Compound & Space group & Functional & Result \\
\hline
TiNiIrPt & Pmmm, #47 & r²SCAN & density of states at the Fermi level 0.34 per eV per atom \\
Mg$_2$TiO$_4$ & Imma, #74 & r²SCAN & cell volume per atom 10.7 Å³ per atom \\
Ba2SrB2S6 & C2/m & r²SCAN+rVV10 and r²SCAN & electron Fröhlich coupling constant 2.96; polaron binding energy E$_{pol}$ (electron) 79 meV; electron polaron effective mass 1.5 m0; hole polaron coupling constant (Froehlich alpha) 3.30; h⁺ polaron binding energy 88 meV; hole effective mass including the polaron correction 2.1 m0 \\
C$_6$H$_{18}$Si$_2$Te & C2/c, #15 & r²SCAN+rVV10 & energy above hull (E$_{hull}$) 28 meV atom⁻¹; cohesive energy 3.95 eV/atom; volumetric mass density 1.57 g/cm³; formation enthalpy with spin-orbit coupling -0.227 eV/atom \\